Heusler Cu2MnIn | r2SCAN meta-GGA | cohesive energy 3.41 eV per atom
RTP in Pna21 | r2SCAN meta-GGA | cohesive energy 5.72 eV per atom
monoclinic dilithium carbonate, at the r2SCAN geometry | diffusion Monte Carlo | cohesive energy 5.23 eV per atom
disodium trititanate in P21/m | r2SCAN+rVV10 | cohesive energy 6.14 eV per atom
indium trifluoride in R-3c | r2SCAN+rVV10 | cohesive energy 4.16 eV per atom; vs measured: cohesive energy 4.31 eV per atom (heats of formation)
BaFe12O19 in P63/mmc | r2SCAN+rVV10 | cohesive energy 5.44 eV per atom